r2SCAN gives the Y-Pt-Bi compound Y₂Pt₉Bi [P4/mmm] a states at the Fermi level of 0.45 per eV per atom.

r2SCAN gives the Y-Hf-Ga compound Y₃HfGa₁₂ [P4/mmm] an absorption of a small sphere in water (400 to 700 nm) of 10 μm²/μm³ and an absorption of a small sphere in water (700 to 1350 nm) of 3.8 μm²/μm³.